Computed values

At the r2SCAN meta-GGA level, SnPb4S5 in #166 shows a unit cell volume (hexagonal axes) of 787.0 Å³ and a number of atoms in the cell of 30.